Simulation summary

Crystal	Space group	Method	Shear modulus μ [GPa]	Elastic modulus (E) [GPa]	ν	ρ [g cm⁻³]	Bulk modulus B [GPa]	Universal anisotropy index (5G_V/G_R + K_V/K_R − 6)
tetragonal Y5GaTe4	I4/m	r²SCAN+rVV10	37.5	94.1	0.25	5.97	63.7	1.3
tetragonal Sr2CaAu2	P4/mbm	DFT (r2SCAN)	15.7	41.5	0.32	6.61	38.1	0.37
triclinic C7H7ClO4	P-1	r²SCAN+rVV10	6.7	17.4	0.30	1.70	13.3	3.3
Pd2SnGe	P21/c	DFT (r2SCAN)	38.0	103	0.36	9.43	120	2.4